Simulation summary

trigonal Re2Ta (P-3m1) by PBEsol -> elastic constant C13 222.5 GPa, elastic constant C33 498.7 GPa, elastic constant C44 143.1 GPa, polarization-averaged intraband plasma energy 8.174 eV, unscreened plasma energy in the basal plane 8.394 eV, Drude plasma frequency for light polarized along c 7.715 eV